Calculated properties

With r²SCAN, we obtain for NiAs-type VTe (P63/mmc, #194) (temperature: 300) a four-phonon contribution to the total scattering rate of heat-carrying phonons at 300 K (BTE, r2SCAN) of 8.3 %, a MFP below which phonons contribute 50% of κ_lat at 300 K (r²SCAN, BTE) of 33.2 nm and an increase in κ_L from natural abundance to isotopically pure at 300 K in r2SCAN of 5.4 %.